DFT results

| Formula | Space group | Case | Functional | Remark | Defect formation enthalpy with the Fermi energy at midgap [eV] |
|---|---|---|---|---|---|
| ZnInAlO4 | Cmcm | Li on Zn's site, in the growth that favours it most | r2SCAN with HSE06 band edges | further charges may be stable | 0.75 |
| orthorhombic MgZn₂S₃ | Imm2 | Zn(Mg) center, at the allowed chemical potentials that minimize its formation energy | r2SCAN with HSE06 band edges | - | -0.06 |
| Te | R-3 | Br on Te's site, in the growth that favours it most | r2SCAN+rVV10 with HSE06 band edges | further charges may be stable | 1.10 |
| moganite (SiO₂) | C2/c | S(O) center, 8f position, fractional coordinates 0.11, 0.16, 0.93, synthesis conditions most favouring the defect | r2SCAN with HSE06 band edges | further charges may be stable | 0.90 |
| B | Pnnm | interstitial Cu, in the growth that favours it most | r2SCAN with HSE06 band edges | - | 2.97 |
| orthorhombic LaCuHf₂N₄ | Cmcm | Hf(La) center, host decomposition products as atomic reservoirs | r2SCAN with HSE06 band edges | further charges may be stable | 1.76 |
| tetragonal CsNa₈B₂₁O₃₆ | I4̄ | Hᵢ center, at the allowed chemical potentials that minimize its formation energy | r2SCAN with HSE06 band edges | - | 1.22 |
| tetragonal Cu₂GaBS₄ | I4̄ | Mg(Cu) center, 2c site (0, 0.5, 0.25), most favorable growth conditions for this defect | r2SCAN with HSE06 band edges | - | 1.56 |
| monoclinic Cu₂CdSnTeSe₃ | Cm | F(Te) center, at the allowed chemical potentials that minimize its formation energy | r2SCAN+rVV10 with HSE06 band edges | further charges may be stable | 1.31 |
| rhombohedral SnS₂ | R3̄m | N(S) center, 6c site (0, 0, 0.14), most favorable growth conditions for this defect | r2SCAN+rVV10 with HSE06 band edges | - | 3.20 |
| hexagonal ZnO | P6₃mc | F(O) center, 2a site (0, 0, 0.13), most favorable growth conditions for the defect | r2SCAN with HSE06 band edges | - | -0.78 |
| monoclinic Ag₂Ga₂TeS₃ | C2 | Sr(Ag) center, at the allowed chemical potentials that minimize its formation energy | r2SCAN with HSE06 band edges | - | 1.30 |
| monoclinic C₁₆H₁₄N₄O₆ | P2₁/c | V(O) center, 4e site (0.01, 0.25, 0.17), in equilibrium with the decomposition products of the host | r2SCAN+rVV10 with HSE06 band edges | - | 0.79 |